Simulation summary

formula	symmetry	method	result
TiW₂TaCo₈	P3m1, #156	MACE-MPA-0 (machine-learned potential)	volume of the unit cell (12 atoms) 148.4 Å³
YMg₁₄Co	Pm, #6	r2SCAN	volume of the unit cell 358.1 Å³; number of atoms in the cell 16